rhombohedral BaGeF₆ in No. 148 by HSEsol+SOC -> unit cell volume (hexagonal axes) 379.7 Å³, number of formula units Z 3
orthorhombic titanium niobium germanide (TiNbGe₄) in No. 22 by PBE -> unit cell volume 390.7 Å³, number of formula units Z 4
triclinic Al₂Si₂O₇ in No. 2 by r2SCAN -> conventional cell volume (Z = 1) 114.6 Å³
trigonal strontium lanthanum palladium phosphide (SrLaPd₂P₂) in No. 164 by PBEsol -> volume of the conventional unit cell (6 atoms) 125.5 Å³
orthorhombic Li₄SrCaNb₄O₁₄ in No. 38 by MACE-MPA-0+D3(BJ) (machine-learned potential) -> cell volume V 570.3 Å³, number of formula units Z 2
orthorhombic intermetallic In₃Ni₂ in No. 71 by HSE06 -> unit cell volume 182.0 Å³, number of formula units Z 2, volume per atom 18.20 Å³
tetrarooseveltite (BiAsO₄) by r2SCAN -> conventional cell volume 304.3 Å³, number of atoms in the cell 24, volume per atom 12.68 Å³
tetragonal TiNi₆Pt₄ZnAl₈ in No. 123 by r2SCAN -> unit cell volume (Z = 2) 514.4 Å³
tetragonal yttrium aluminum oxide (YAlO₃) in No. 140 by PBEsol -> unit cell volume (Z = 4) 201.2 Å³
tetragonal strontium iron lead oxide (SrFe₂PbO₆) in No. 123 by PET-OMat-S (machine-learned potential) -> volume of the conventional unit cell (Z = 1) 120.3 Å³
Ru2PdSi2 in P4/mbm by SevenNet-0 (machine-learned potential) -> unit cell volume (Z = 2) 135.7 Å³, volume per atom 13.57 Å³
rhombohedral cesium lanthanum copper fluoride (Cs₂LaCu₃F₁₂) in No. 166 by r2SCAN -> cell volume V (hexagonal axes) 847.8 Å³, number of atoms in the cell 54
cubic Li3Bi in Fm-3m by vdW-DF-C09 -> cell volume 303.2 Å³, number of atoms in the cell 16, volume per atom 18.95 Å³
tetragonal intermetallic NbIrAl₂ in No. 119 by PBE -> unit cell volume (8 atoms) 124.0 Å³
cubic rhodium nickel germanide (RhNiGe) in No. 216 by vdW-DF2 -> unit cell volume (12 atoms) 192.7 Å³
trigonal intermetallic Ni₂Pd₂Au in No. 164 by r2SCAN -> unit-cell volume 70.75 Å³, number of atoms in the cell 5
Ga2NP in P3m1 by PET-OMAD-S (machine-learned potential) -> unit cell volume (4 atoms) 61.97 Å³, volume per atom 15.49 Å³
monoclinic yttrium plutonium germanide (Y₃PuGe₃) in No. 5 by r2SCAN -> cell volume V (Z = 4) 696.6 Å³
PbSi7C4Ge4 in P3m1 by SevenNet-l3i5 (machine-learned potential) -> cell volume 267.2 Å³, number of atoms in the cell 16, volume per atom 16.70 Å³
Sr2AgGe2 in C2/m by r2SCAN+D3(BJ) -> unit-cell volume (20 atoms) 521.5 Å³, volume per atom 26.08 Å³
BiVSe4 in Cm by PBE -> conventional cell volume (Z = 2) 316.3 Å³
rhombohedral iridium telluride (Ir₃Te₂) in No. 155 by PET-OMAD-S (machine-learned potential) -> conventional cell volume (hexagonal axes) 298.8 Å³, number of formula units Z 3, volume per atom 19.92 Å³
tetragonal lithium actinium neptunium fluoride (Li₂AcNpF₈) in No. 82 by r2SCAN+U -> unit-cell volume 337.9 Å³, number of atoms in the cell 24
monoclinic magnesium tin hafnium oxide (Mg₂Sn₂HfO₈) in No. 12 by PBE -> unit-cell volume 337.3 Å³, number of formula units Z 2
zincblende GaP in No. 216 by rSCAN -> unit cell volume 164.4 Å³, number of atoms in the cell 8
monoclinic ScGe₃As₅ in No. 12 by r2SCAN+rVV10 -> volume of the unit cell (36 atoms) 836.3 Å³
monoclinic In₆P₃AsSb₂ in No. 6 by PBEsol -> unit-cell volume 344.7 Å³, number of atoms in the cell 12
trigonal sodium chromium selenide (NaCrSe₂) in No. 164 by MACE-MPA-0 (machine-learned potential) -> conventional cell volume (4 atoms) 85.38 Å³, volume per atom 21.35 Å³
monoclinic Ti₂CoNiPt₄Al₄ in No. 8 by MACE-MPA-0 (machine-learned potential) -> volume of the unit cell (24 atoms) 343.6 Å³
tetragonal silver cadmium iodide (Ag₂CdI₄) in No. 111 by PET-OMat-S (machine-learned potential) -> unit-cell volume (7 atoms) 280.5 Å³
tetragonal intermetallic Ba₂AuIn in No. 123 by r2SCAN -> volume of the conventional unit cell (Z = 1) 141.5 Å³
monoclinic intermetallic Ba₂AgTl₃ in No. 8 by r2SCAN -> unit cell volume (Z = 2) 392.9 Å³